Simulation summary

BaAg2Te2Se6 (space group P-1) was studied in r²SCAN+rVV10, where its principal component of the electric field gradient at the silver site equals -10.2 ×10²¹ V/m², its asymmetry parameter of the electric field gradient at Ag equals 0.28, its principal component of the electric field gradient at the barium site equals 6.66 ×10²¹ V/m², its asymmetry parameter of the electric field gradient at Ba equals 0.91, its unsigned quadrupole coupling constant (QCC) of Ba equals 38.0 MHz and its highest nuclear quadrupole resonance frequency of barium equals 21.4 MHz.